DFT results

We ran r2SCAN+rVV10 on NbBS in P6_3/mmc, #194 and found that its net moment is 0.00 μB/formula unit.
When Y2NiIn2Sn4 in Cmmm, #65 is calculated with DFT-r2SCAN, the net moment is 0.00 μB/formula unit.
We ran r2SCAN+rVV10 on K2HgTe2 in I4/mmm, #139 and found that its net moment is 0.00 μB/formula unit.
When CsCl-type MnRh is calculated with MGGAC (remark: other calculations of this phase find no net moment), the net moment is 4.35 μB/formula unit.